Computed values

Formula, Space group, Case, Theory, Remark, Mean electron effective mass [electron masses], lab value
Ga3Rb2CsF12, #166, -, r2SCAN meta-GGA, -, 0.55, -
Ca3Tl3Se2SCl3, Cm, -, r2SCAN+rVV10, doubtful, 1.16, -
Al3GaP2Sb2, #38, under uniaxial strain of -1% in the [001] direction, r2SCAN meta-GGA, -, 0.19, -
Li3CoFeO5, C2/m, -, r2SCAN+U, -, 4.40, -
C16H14Br2N2, #14, -, r2SCAN+rVV10, -, 14.00, -
PbBaSr2S4, #10, -, mBEEF, -, 0.45, -
Mg2SbAs3, Cmc21, at 2 GPa, mBJ, -, 0.44, -
InAuS2, #84, -, r2SCAN meta-GGA, doubtful: it relaxed to a cell whose proportions differ from the given one's by over 8%, 0.95, -
In3Ca3S3ICl2, #8, -, mTASK, doubtful, 1.02, -
C2Cl2FNS, #19, +2.4% isotropic strain within the (001) plane, rVV10, -, 2.73, -
AlY4SiO8N, #14, -, r2SCAN meta-GGA, -, 0.59, -
Mn2Sr2BaO8, #160, -, r2SCAN+rVV10, -, 1.94, -
C14H10F2O4S2, #2, -, r2SCAN+rVV10, -, 13.00, -
chalcopyrite ZnSiP2, I-42d, -, HLE17, doubtful, 0.39, electron mass = 0.4 m_e (single crystal)
BaYCuO3, Cmcm, -, r2SCAN meta-GGA, -, 1.60, -
MgB4, Pnma, +1.2% biaxial strain in the (001) plane, HSE06 hybrid DFT, -, 0.44, -